First-principles data

Q: What does r2SCAN give for Li3TlZn4F12 (Im-3)?
A: The computed least direct gap with spin-orbit coupling is 5.12 eV.